According to r2SCAN with HSE06 band edges, an Er antisite on the Ge site in Er2Ge2O7 (P4_12_12) (remark: further charges may be stable; 4f levels left out) has a transition level above valence band (0/-1) of 2.16 eV and a transition level below conduction band (0/-1) of 3.62 eV.